DFT results

Q: What does r2SCAN meta-GGA give for hexagonal Au₂Hf₃PtZn₃ (space group P6̄2m)?
A: The N_5d(EF) of Hf in states/(eV·Hf atom) is 1.09, the N_5d(EF) of Pt in states/(eV·Pt atom) is 0.19, the N_5d(EF) of Au in states/(eV·Au atom) is 0.093 and the N_3d(EF) of Zn in states/(eV·Zn atom) is 0.012.

Q: What does r2SCAN meta-GGA give for tetragonal GaNi₉Ta₂ (space group P4/mmm)?
A: The N_5d(EF) of Ta in states/(eV·Ta atom) is 0.94, the N_3d(EF) of Ni in states/(eV·Ni atom) is 0.38, the N_4s(EF) of Ga in states/(eV·Ga atom) is 0.011 and the N_4p(EF) of Ga in states/(eV·Ga atom) is 0.49.